Computed values

r2SCAN+rVV10 with HSE06 band edges predicts that Li on Zn's site in MgZnSe2 (Pna21) (remark: further charges may be stable) has a number of unpaired electrons per defect of charge 0 of 1 and a number of unpaired electrons per defect of charge -1 of 0.00.

r2SCAN with HSE06 band edges gives v_{Ga} in Ga2SrO4 (#14) (Wyck. 4e, frac. coords [0.3, 0.59, 0.89]) a number of unpaired electrons per defect of charge +3 of 0.00, a number of unpaired electrons per defect of charge +2 of 1, a number of unpaired electrons per defect of charge +1 of 0.00, a number of unpaired electrons per defect of charge 0 of 1, a number of unpaired electrons per defect of charge -1 of 0.00 and a number of unpaired electrons per defect of charge -2 of 1.